DFT results

YIr₆Si₄ (No. 187) | r2SCAN meta-GGA | bulk modulus B0 260 GPa
Ta₇Nb₈C₁₆Po (No. 2) | r2SCAN meta-GGA | bulk modulus B0 301 GPa
Hf₂ZrAlC₄ (No. 47) | SevenNet-l3i5 (machine-learned potential) | bulk modulus B0 215 GPa
YHf₂P₃ (No. 164) | r2SCAN meta-GGA | bulk modulus B0 129 GPa
HfZrNbAl (No. 38) | r2SCAN meta-GGA | bulk modulus B0 122 GPa
Ca₂LaCu₆ (No. 191) | r2SCAN meta-GGA | bulk modulus B0 63 GPa
Be₂C (No. 225) | LAK | bulk modulus B0 210 GPa
ZrPd₃Hg₄ (No. 139) | MACE-MPA-0 (machine-learned potential) | bulk modulus B0 99 GPa
Zr₂Sb (No. 139) | r2SCAN meta-GGA | bulk modulus B0 113 GPa
Y2Se (P-3m1) | r²SCAN+rVV10 | bulk modulus B0 62 GPa
K3BaNb4O12 (Im-3m) | r²SCAN+rVV10 | bulk modulus B0 198 GPa
SrMg₄Au (No. 51) | r2SCAN meta-GGA | bulk modulus B0 39 GPa
Na₂In₃Ge (No. 8) | r2SCAN meta-GGA | bulk modulus B0 34 GPa
EuAuGe (Imm2) | r2SCAN meta-GGA | bulk modulus B0 72 GPa
Ba (No. 229) | PBE0 | bulk modulus B0 9 GPa; vs expt.: bulk modulus = 10 GPa
Pd3Al (Pm-3m) | GGA-PBEsol | bulk modulus B0 192 GPa
Zr₃ZnIn₂ (No. 123) | r2SCAN meta-GGA | bulk modulus B0 103 GPa
Ti₃CrC₄ (No. 194) | GGA-PBEsol | bulk modulus B0 291 GPa
orthorhombic MnNiGe (No. 62) | r2SCAN meta-GGA | bulk modulus B0 119 GPa
Sc5GeTe5 (C2/m) | r²SCAN+rVV10 | bulk modulus B0 60 GPa
HgBeTe₂ (No. 122) | r2SCAN meta-GGA | bulk modulus B0 49 GPa
HoCoSi₂ (No. 63) | r2SCAN meta-GGA | bulk modulus B0 137 GPa
NaNb₃O₈ (No. 72) | r2SCAN meta-GGA | bulk modulus B0 188 GPa
Y2ZnAl (Amm2) | GGA-PBEsol | bulk modulus B0 63 GPa
Cu₃AsTe₄ (No. 215) | r²SCAN+rVV10 | bulk modulus B0 60 GPa
SmSI (No. 166) | r²SCAN+rVV10 | bulk modulus B0 26 GPa
Ba₂LuInSe₅ (No. 36) | r²SCAN+rVV10 | bulk modulus B0 41 GPa
Sr₂ScAlO₅ (No. 46) | r2SCAN meta-GGA | bulk modulus B0 121 GPa
scheelite CaWO₄ | r2SCAN meta-GGA | bulk modulus B0 84 GPa; vs expt.: bulk modulus = 78 GPa
SrCuNiF₆ (No. 5) | r²SCAN+U | bulk modulus B0 72 GPa
YPt₂B₂C (No. 139) | GGA-PBEsol | bulk modulus B0 222 GPa
Pt2GeO6 (C2/m) | r²SCAN+rVV10 | bulk modulus B0 92 GPa